Calculated properties

At the r2SCAN level, CaLaAlO$_4$ (calcium lanthanum aluminum oxide) (I4mm, no. 107) (300 K) shows a lattice thermal conductivity along the a axis of 7.7 W m⁻¹ K⁻¹, a κ$_L$,b of 7.7 W m⁻¹ K⁻¹ and a κ$_L$ along c of 4.9 W m⁻¹ K⁻¹.